First-principles data

Within r²SCAN, Zr3Nb3Ir2 (space group R32) (fixed Ti3Nb3Ir2 cell) is found to have a ρ(300 K) of 26.7 μΩ·cm.
Within GGA-PBEsol, MnCo3Ga4 (space group P4/mmm) is found to have a ρ(300 K) of 11.0 μΩ·cm.
Within GGA-PBEsol, TiHfSi2 (space group Pmc2_1) is found to have a ρ(300 K) of 20.9 μΩ·cm.
CaNi3Ga2 (space group P6/mmm) was studied in r²SCAN, where its ρ(300 K) equals 11.0 μΩ·cm.
Within PBEsol + spin-orbit coupling, LaHf2Ir2 (space group I4/mmm) is found to have a ρ(300 K) of 50.0 μΩ·cm.
Within r²SCAN, LuScAsTe (space group R3m) is found to have a ρ(300 K) of 45.0 μΩ·cm.
Within r²SCAN, ZrAgZn (space group P6_3/mmc) is found to have a ρ(300 K) of 33.0 μΩ·cm.
Within r²SCAN, LaNiZnSn2 (space group P4/nmm) is found to have a ρ(300 K) of 22.0 μΩ·cm.
Within GGA-PBEsol, Sc2HfN3 (space group Immm) is found to have a ρ(300 K) of 9.4 μΩ·cm.
Within r²SCAN, YNiSi2 (space group R-3m) is found to have a ρ(300 K) of 14.5 μΩ·cm.
AuSn2 (space group Pnnm) was studied in GGA-PBEsol, where its ρ(300 K) equals 16.0 μΩ·cm. Experiment gives AuSn2 (Pbca) a resistivity of 33.3 μΩ cm (298 K).
Within GGA-PBEsol, LuTiGa (space group P4/nmm) is found to have a ρ(300 K) of 68.7 μΩ·cm.
Within GGA-PBEsol, TaHfW4Mo2 (space group P-4m2) is found to have a ρ(300 K) of 5.0 μΩ·cm.
NbZr3C4 (space group Pmmm) was studied in GGA-PBEsol, where its ρ(300 K) equals 20.2 μΩ·cm.
DyZn5 (space group P6/mmm) was studied in r²SCAN, where its ρ(300 K) equals 18.0 μΩ·cm.
Y2PtCu (space group Amm2) was studied in r²SCAN, where its ρ(300 K) equals 20.5 μΩ·cm.
Within r²SCAN, SrCuIn2Sn (space group I4mm) is found to have a ρ(300 K) of 13.8 μΩ·cm.
Y3PdZn3Si2 (space group P-62m) was studied in r²SCAN, where its ρ(300 K) equals 66.0 μΩ·cm.
Within GGA-PBEsol, RuCu (space group I4_1/amd) is found to have a ρ(300 K) of 22.7 μΩ·cm.
Within r²SCAN, V4SiC2S (space group P-6m2) is found to have a ρ(300 K) of 36.1 μΩ·cm.
Mo2CuRh (space group P4/mmm) (fixed Mo2IrRh cell) was studied in GGA-PBEsol, where its ρ(300 K) equals 34.9 μΩ·cm.
Within r²SCAN, Mo5B2P (space group I4/mcm) is found to have a ρ(300 K) of 49.0 μΩ·cm.
Within GGA-PBEsol, Ta2MoWC2 (space group P3m1) is found to have a ρ(300 K) of 14.8 μΩ·cm.
Ti3VC4 (space group Cmmm) was studied in r²SCAN, where its ρ(300 K) equals 25.0 μΩ·cm.